Computed values

formula, symmetry, case, method, remark, result
BaLa3Zn2, P4mm, -, r2SCAN, -, lowest optical phonon at the zone centre (negative if imaginary) 33.08 cm⁻¹
Fe2 Ni8 Si1, C2/m, -, r2SCAN, -, magnetisation 1.00 T; spin polarisation at Fermi level -48 %
Cl2 Cs2 I4 Pu1, C2/m, -, r²SCAN+U, -, energy above hull 43 meV/atom; density 4.64 g/cm³
amorphous Ge31S40Te29, -, -, r²SCAN with HSE06's shift, "a learned potential made the glass; this method failed a lab check: Tauc gap, between like materials", calculated Tauc gap 0.893 eV
Er1 Pt2 Si2, P4/nmm, -, r2SCAN, -, rms displacement along one axis at 298 K (Er) 0.081 Å; rms displacement along one axis at 298 K (Pt) 0.079 Å; rms displacement along one axis at 298 K (Si) 0.079 Å
Ra3 Se2 Te1, P-3m1, -, r²SCAN+rVV10 shifted to the HSE06 gap, -, refractive index at long wavelengths 2.21; electronic permittivity 4.90; refractive index at 589 nm 2.36; birefringence at long wavelengths 0.006; birefringence at 589 nm 0.004; Abbe number 9.5
Mg4 Rh5 Sc1, P4/mmm, -, r2SCAN, -, plasma frequency 6.07 eV; rms Fermi velocity 7.11 ×10⁵ m/s; resistivity times mean free path 9.86 ×10⁻¹⁶ Ω m²; lowest plasma frequency 5.29 eV; highest plasma frequency 6.43 eV; resistivity times mean free path along best axis 8.58 ×10⁻¹⁶ Ω m²
fluorite-type NbH2, Fm-3m, -, r2SCAN, -, "electrons per atom (filled shells, Nb 4d) 4.4; band centre from the Fermi level (filled shells, Nb 4d) -3.38 eV; electrons per atom (filled shells, H 1s) 1.0; band centre from the Fermi level (filled shells, H 1s) -7.15 eV"
Al2 Cu4 Nb3 Rh4 Ti3, Fmm2, -, r2SCAN, -, density 8.047 g/cm³; mean distance to the nearest neighbour 2.535 Å; lattice constant a 8.540 Å; lattice constant b 8.756 Å; lattice constant c 12.61 Å; mean distance from Ti to its 4 nearest neighbours 2.619 Å
YPd3/zinc oxide (10-10) stack, -, -, r2SCAN, -, interface energy -0.07 J/m²
Ni2 P1 Te2, P63/mmc, -, r²SCAN+rVV10, -, "electrons per atom (filled shells, Te 5p) 4.2; band centre from the Fermi level (filled shells, Te 5p) -3.56 eV"
Co3O2(BO3), Pbam, -, r²SCAN+U, -, "electrons per atom (filled shells, Co 3d) 7.2; band centre from the valence band top (filled shells, Co 3d) -2.89 eV; electrons per atom (filled shells, B 2p) 1.0; band centre from the valence band top (filled shells, B 2p) -6.13 eV; electrons per atom (filled shells, O 2p) 5.1; band centre from the valence band top (filled shells, O 2p) -4.28 eV"
Mg2HfIn, P4/mmm, -, HSE06, -, elastic Debye temperature 321.1 K
Cu2 Ge1 Se8 Si1 Tl2, C2, -, r2SCAN, -, mean distance from the Tl site to its 4 nearest neighbours 2.705 Å
Ba1 Nb4 O6, P4/mmm, -, r2SCAN, -, unscreened plasma energy of free electrons 3.29 eV; least unscreened plasma energy over polarisations 2.93 eV; lowest plasmon 13.40 eV; sunlight absorbed by an opaque piece 59 %; daylight through a 10 nm film 37 %; width of hyperbolic range 0.00 eV
Y4C7, P21/c, self-trapped hole, r2SCAN, no self-trapped carrier was found, trapping energy 0.00 eV